Computed values

PbMoF6 (I4/m, tetragonal) by OFR2 (remark: doubtful: it includes the strain energy of another functional's geometry) → energy relative to the R-3m structure 17.05 meV/atom